First-principles data

formula & space group & functional & remark & excess enthalpy over a mechanical mixture of P312 KAgReCl6 and P312 KAgReBr6 [meV per atom] \\
\hline
KAgReBr3Cl3 & P1 & r²SCANh & doubtful: it includes the strain energy of another functional's geometry & -2.053 \\